Computed values

formula; space group; case; theory; result; measured
ordered Sr0.75Ca1.25Bi; P4mm, No. 99; -; r²SCAN; "density 5.08 g/cm³; cohesive energy 3.06 eV/atom"; -
LiSrP; P63/mmc; -; r²SCAN; "density 3.13 g/cm³; energy above competing phases -69 meV/atom; cohesive energy 3.41 eV/atom"; -
ThCa2I6; P3m1, No. 156; -; r2SCAN+rVV10; "density 5.13 g/cm³; energy above competing phases 33 meV/atom; cohesive energy 3.78 eV/atom"; -
Os2ScCeSi4; Immm, No. 71; -; GGA-PBE; "density 8.06 g/cm³; cohesive energy 6.10 eV/atom; states at Fermi level 0.77 per eV per atom"; -
rock salt caesium chloride; Fm-3m, No. 225; -; r²SCAN; "density 3.25 g/cm³; energy above competing phases -320 meV/atom; cohesive energy 3.23 eV/atom"; "density 3.23 g/cm³ (halite type, high-temperature phase); CsCl (Pm-3m): cohesive energy 3.27 eV per atom"
CrCoLa2O6; R-3, No. 148; -; r2SCAN+U; "density 7.04 g/cm³; energy above competing phases 0 meV/atom"; -
VMnO3; P-1, No. 2; -; r2SCAN+rVV10; "density 4.98 g/cm³; energy above competing phases -5 meV/atom; cohesive energy 5.84 eV/atom"; -
BIBO (BiB3O6); P-3, No. 147; no spin; r²SCAN; "density 4.54 g/cm³; cohesive energy 6.05 eV/atom"; BiB3O6 (C2): density 4.9 g/cm³
vanadium tetraphosphide (VP4); C2/c, No. 15; -; r²SCAN; "density 3.51 g/cm³; cohesive energy 4.09 eV/atom"; -
Cu2ZnGeS4; P-42c; -; r²SCAN; "density 4.41 g/cm³; energy above competing phases 14 meV/atom; cohesive energy 3.67 eV/atom"; Cu2ZnGeS4 (orthorhombic, Pmn21): density 4.37 g/cm³ (experimental density)
Cs2LuAuI6; Fm-3m; -; r2SCAN+rVV10; "density 5.58 g/cm³; energy above competing phases 105 meV/atom; cohesive energy 3.15 eV/atom"; -
Rh3PbSn2; P-62m; -; r²SCAN; "density 10.47 g/cm³; energy above competing phases -29 meV/atom; cohesive energy 4.68 eV/atom; states at Fermi level 0.26 per eV per atom"; -